DFT results

mBEEF predicts that CdGa4P4Se [R3m] has a calculated band gap of 1.75 eV. HSE gives SrMgN [Cmcm, no. 63] a calculated band gap of 0.00 eV. DD-r2SCANH predicts that SrCO₃ (strontium carbonate) [C2/m, no. 12] has a calculated band gap of 8.25 eV. r2SCANh predicts that Ba₈Sr₈PbTi₁₅O₄₈ [Imm2, no. 44] has a calculated band gap of 3.16 eV. evGW0@r2SCAN predicts that C₁₀H₁₀Br₄N₂Pt [C2/m, no. 12] has a calculated band gap of 2.84 eV. HSE predicts that K₃Ce₂HfS₆ [C2/m, no. 12] has a calculated band gap of 0.00 eV. r²SCAN gives Fr₂NaPbF₆ [Fm-3m, no. 225] a calculated band gap of 0.38 eV. HSEsol gives PbCdUO₆ [Cmmm, no. 65] a calculated band gap of 1.59 eV. GGA-PBEsol gives Th₃Te [Pbcm, no. 57] a calculated band gap of 0.00 eV. HSE predicts that SiGe [P-6m2] (+0.5% biaxial strain in the (0001) plane) has a calculated band gap of 0.97 eV. As measured, Si0.5Ge0.5 (alloy, amorphous) has an optical gap of 1.43 eV (film, hydrogenated a-Si,Ge:H, about 50 at.% Ge, magnetron sputtered, Tauc plot). B3LYP gives Cd4TeSe3 [Pmm2] a calculated band gap of 1.31 eV. HSE predicts that TaNbNi₂Si₂ [Pmn2₁, no. 31] has a calculated band gap of 0.00 eV. r²SCAN gives InGeSbSe₄ [R3m, no. 160] (remark: doubtful: the gap is so narrow that the bands may be crossed or inverted) a calculated band gap of 0.13 eV. HSE gives Cs3BaSr2Br9 [P-3m1] a calculated band gap of 5.33 eV. HSE gives a randomly substituted solid solution of YₓBi₁₋ₓVO₄ (x = 0.25) [I4₁/amd, no. 141] a calculated band gap of 4.02 eV. RS-DDH predicts that Na₄PdPtSe₄ [Cm, no. 8] has a calculated band gap of 1.59 eV. HSE gives BiZn₂O₂(PO₄) [Pnma, no. 62] a calculated band gap of 4.55 eV. HSE predicts that MgSO₃ (magnesium sulfite) [P2₁/c, no. 14] has a calculated band gap of 6.45 eV. HSE predicts that GaBNSb [P3m1, no. 156] ((0001) plane strained biaxially by +3.6%, remaining dimensions unchanged) has a calculated band gap of 0.00 eV. HSE gives InAlW2O8 [P-3m1] a calculated band gap of 4.87 eV. HSE gives Tl₂Cr₃O₁₂ [Pbcn, no. 60] a calculated band gap of 3.12 eV. r2SCAN+rVV10 predicts that YICl [C2/m, no. 12] has a calculated band gap of 0.70 eV. HSE gives ScInAl₂N₄ [R-3m, no. 166] (5 GPa) a calculated band gap of 2.69 eV. HSE predicts that BaEr2O4 [Pnma] (remark: 4f levels left out) has a calculated band gap of 4.81 eV. HSE gives Rb₂TeCl₄Br₂ [I4/mmm, no. 139] a calculated band gap of 2.98 eV. r²SCAN predicts that Mg₂RhHg₂ [I4/mmm, no. 139] has a calculated band gap of 0.00 eV. r2SCAN+rVV10 gives SnH4 [C2/c] (at 8 GPa) a calculated band gap of 3.13 eV. GGA-PBEsol predicts that InB3N4 [P-43m] (at 12 GPa) has a calculated band gap of 3.46 eV. HSE predicts that Sc₄STe₅ [C2/m, no. 12] has a calculated band gap of 0.00 eV. HSE gives MgZn₂S₃ [P3m1, no. 156] a calculated band gap of 3.43 eV. LDA gives tetragonal palladium(II) oxide ([001] axis strained by +3%, remaining dimensions unchanged) a calculated band gap of 0.00 eV. In the lab, unstrained PdO (P42/mmc) shows a band gap of 1.0 eV. r²SCAN predicts that HfZr₃N₄ [P-6m2, no. 187] has a calculated band gap of 0.00 eV.